Calculated properties

Compound, Symmetry, Case, Method, Electronic specific heat coefficient Cel/T [mJ/(mol K²)]
B₄GaMn₂W, "Pmmm, no. 47", -, PBEsol+DMFT, 53.664
Al₄Mo₂Sc(101) slab, "I4/mmm, no. 139", 4.1 Å slab, PBEsol+DMFT, 13.055